Calculations on PbSnMo2O8 (space group No. 4) with LDA (remark: doubtful: it includes the strain energy of another functional's geometry) yield a formation energy referenced to the P213 phases of MoSnO4 and MoPbO4 of -1.626 meV per atom.